{"formula": "V6SnSb", "sg": "Pm-3", "xc": "r²SCAN", "convex hull distance ΔE_hull [meV/atom]": 16, "cohesive energy of the solid [eV/atom]": 4.43, "density of states at the Fermi level [per eV per atom]": 0.87, "Sommerfeld constant without mass enhancement [mJ/(mol K²)]": 16.32, "density ρ [g/cm^3]": 7.61, "E_form (SOC) [eV/atom]": -0.196}
{"formula": "tetragonal Sc2Ru5SiB2", "sg": "P4/mbm", "xc": "r²SCAN", "convex hull distance ΔE_hull [meV/atom]": 0.0, "cohesive energy of the solid [eV/atom]": 6.37, "density of states at the Fermi level [per eV per atom]": 0.75, "Sommerfeld constant without mass enhancement [mJ/(mol K²)]": 17.7, "density ρ [g/cm^3]": 8.39}
{"formula": "orthorhombic iron ditelluride (FeTe2)", "xc": "r²SCAN", "frequency of the lowest Γ-point optical mode (negative values denote imaginary frequencies) [cm^-1]": 116.4, "directionally averaged linear coefficient of thermal expansion (CTE) at room temperature [10⁻⁶/K]": 9.582, "mode-averaged Grüneisen parameter at room temperature": 1.530, "C_p(300 K) [J/(mol K)]": 71.10, "entropy at 298.15 K [J/(mol K)]": 94.44, "experiment": "heat capacity 17.621 cal/(mol K) (ε, 298 K), standard entropy 23.94 cal/(mol K) (ε, 298 K)"}
{"formula": "orthorhombic Bi2RuO7", "sg": "Cmcm", "xc": "PET-MAD, harmonic, on a structure that the potential relaxed and DFT didn't", "first phononic band gap edge ratio from a machine-learned interatomic potential (upper/lower, 1 when there is no gap)": 1.05, "zero-point energy from a machine-learned potential [meV/atom]": 59.7, "vibrational contribution to the entropy at T = 298 K (ML potential) [J/(mol K)]": 244}